Simulation summary

r2SCAN meta-GGA predicts that Zr2Fe12P7 (P-6) has a Bader volume averaged over Zr sites of 12.7 Å³, a Bader volume averaged over Fe sites of 10.2 Å³ and a Bader volume averaged over P sites of 14.1 Å³. HSE06 hybrid DFT gives LaSrLiF₆ (P3) a computed smallest direct gap of 9.67 eV, a theoretical density of 4.78 g/cc and an energy relative to competing phases of 48 meV/atom. r2SCAN+rVV10 gives a neutral Au vacancy defect in Sn₃Pb₇Au₃Pt₇Zr₄Sc₃Th₃ (R3m) (Au-rich) an energy of formation of 1.96 eV. r2SCAN+U predicts that VCrPbO₅ (C2/c) has a computed energy band gap of 1.50 eV. r2SCAN meta-GGA gives SrGaO₄B (Pbam) an average net Bader charge per Sr atom of 1.67 e, an average net Bader charge per Ga atom of 1.94 e, an average net Bader charge per B atom of 2.41 e and an average net Bader charge per O atom of -1.51 e. r2SCAN meta-GGA predicts that Ir₃MnZr₄ (I4/mmm) has an unscreened plasma energy of the conduction electrons of 3.96 eV, a minimum Drude plasma frequency over polarization directions of 3.54 eV, a first (lowest) plasmon energy of 13.92 eV, a −Re(ε)/Im(ε) at a wavelength of 633 nm of 0.27, a solar absorptance of an opaque sample of 39 % and a T_lum (film thickness 10 nm) of 28 %. r2SCAN+rVV10 predicts that BiZnBaF (P4/nmm) has a principal EFG component Vzz at the Ba site of 4.96 ×10²¹ V/m², an electric field gradient asymmetry η at the barium nucleus of 0.00, a Ba quadrupolar coupling magnitude of 28.3 MHz, a highest nuclear quadrupole resonance frequency of barium of 14.2 MHz, a principal EFG component Vzz at the Zn site of -1.51 ×10²¹ V/m² and an electric field gradient asymmetry η at the zinc nucleus of 0.00. r2SCAN+U gives ZrNiSr₂O₆ (Fm-3m) a Bader volume averaged over Sr sites of 15.6 Å³, a Bader volume averaged over Ni sites of 6.5 Å³, a Bader volume averaged over Zr sites of 9.6 Å³ and a Bader volume averaged over O sites of 12.2 Å³. r2SCAN+rVV10 predicts that HoRh(111) (Pm-3m) covered by Zr₅Al₃C(0001) (P6₃/mcm) has a shortest interatomic distance across the interface of 2.54 Å. r2SCAN with HSE06 band edges predicts that Zn vacancy in Cd4ZnS5 (R3m) (remark: further charges may be stable) has a ZPL energy for electron capture by the -1 charge state of 1.01 eV, a relaxation energy E_rel (electron capture, initial charge -1) of 0.50 eV, a ⟨ħω⟩ (e⁻ capture, initial q = -1) of 23 meV, a Huang–Rhys factor (lower bound) for electron capture in the -1 charge state of 21.7, a classical NMP barrier (e⁻ capture, initial charge state -1) of 0.13 eV and an emission peak energy for radiative electron capture in charge state -1 of 0.51 eV. r2SCAN meta-GGA gives WHfMgO₆ (P4₂nm) a bulk modulus divided by modulus of rigidity of 1.95, a longitudinal sound velocity vL of 6.35 km/s, a transverse elastic wave velocity vt of 3.50 km/s, a mean sound speed of 3.90 km/s, a Debye temperature of 515 K and a κL,min of 1.5 W m-1 K-1. HSE06 hybrid DFT gives Mg6SiO8 (Fm-3m) a computed smallest direct gap of 6.86 eV and a computed band gap including spin-orbit coupling of 6.84 eV. r2SCAN meta-GGA gives AuSr₂Ge₂ (C2/m) a free-carrier plasma frequency of 2.53 eV, an rms Fermi velocity ⟨v_F²⟩^(1/2) of 3.76 ×10⁵ m/s, a ρ0 × λ of 31.9 ×10⁻¹⁶ Ω m², a smallest intraband plasma frequency of 1.49 eV, a largest principal value of ωp of 3.43 eV and a best-axis ρλ of 20.0 ×10⁻¹⁶ Ω m². r2SCAN+U predicts that FeK₂F₅ (C2/m) has a percent change in lattice parameter a per 1% change in volume of 0.27, a relative change in lattice constant b (%) for a volume expansion of 1% of 0.26 and a Δc/c (%) per 1% ΔV/V of 0.41. r2SCAN+rVV10 gives Y5PTe5 (C2/m) a 4d-projected electron count per Y site in the occupied bands of 2.1, a 3p-projected electron count per P site in the occupied bands of 4.0, a centre of gravity of the occupied P 3p states with respect to the Fermi energy of -3.36 eV, a 5s-projected electron count per Te site in the occupied bands of 1.7, a centre of gravity of the occupied Te 5s states with respect to the Fermi energy of -12.07 eV and a 5p-projected electron count per Te site in the occupied bands of 4.6. r2SCAN meta-GGA gives BaSr4Nb5O15 (P4/mmm) an unscreened plasma energy of the conduction electrons of 4.73 eV, a minimum Drude plasma frequency over polarization directions of 4.65 eV, a first (lowest) plasmon energy of 2.21 eV, an energy width of the transparent range above the plasmon of 0.57 eV, a −Re(ε)/Im(ε) at a wavelength of 633 nm of 4.8 and a solar absorptance of an opaque sample of 35 %. r2SCAN meta-GGA gives Al₄PdIrBa₂ (Amm2) an interband ε2 at 3 eV of 7.7 and an interband ε2 at 5 eV of 5.4. r2SCAN+rVV10 with HSE06 band edges predicts that a Te vacancy defect in HgTe (P3₂21) (remark: further charges may be stable) has a (2+/0) CTL above the VBM of 0.18 eV, a (2+/0) CTL below the CBM of 0.77 eV, a (0/2−) CTL above the VBM of 0.72 eV and a (0/2−) CTL below the CBM of 0.24 eV. r2SCAN meta-GGA gives BeLi₂Si₅ (P2₁2₁2₁) a rigidity modulus of 43 GPa and a modulus of elasticity in tension of 108 GPa. r2SCAN meta-GGA predicts that In₃CoLa₃Si₂ (P-62m) has a shortest Co–In distance of 2.85 Å, a shortest In–Si distance of 2.92 Å and a shortest La–Co distance of 3.00 Å. r2SCAN meta-GGA predicts that Pt₅Ge (P-1) has a density of electronic states at εF of 0.78 per eV per atom. rSCAN gives ε-TiO (ε_biax = +4.5% in the (0001) plane, all other strains zero) an electronic DOS in a window of about ±0.2 eV centered on the Fermi energy of 0.144 states/eV per atom, an E_strained − E_unstrained of 63.75 meV/atom and a mean biaxial stress (tension positive) of 20.72 GPa. r2SCAN meta-GGA gives Sc₈CP₃S₄ (R-3m) a 3d-projected electron count per Sc site in the occupied bands of 1.8, a centre of gravity of the occupied Sc 3d states with respect to the Fermi energy of -3.52 eV, a 2p-projected electron count per C site in the occupied bands of 3.5, a centre of gravity of the occupied C 2p states with respect to the Fermi energy of -2.50 eV, a 3p-projected electron count per P site in the occupied bands of 4.1 and a centre of gravity of the occupied P 3p states with respect to the Fermi energy of -3.47 eV. r2SCAN meta-GGA predicts that wurtzite-stannite HgCu₂GeS₄ has an electron-phonon contribution to the band gap temperature coefficient at 300 K (fixed lattice) of -0.02 meV/K, a zero-point vibrational correction to the bandgap without lattice expansion of -40 meV and an electron-phonon renormalization of the band gap at 300 K (fixed lattice) of -34 meV.